At the RPA+ on HSE06's orbitals level, interstitial Cl (Cl_{i}) diffusion in θ-Al2O3 (charge state -1) (remark: this method missed its lab check) shows a migration barrier (along [0 1 0]) of 0.39 eV.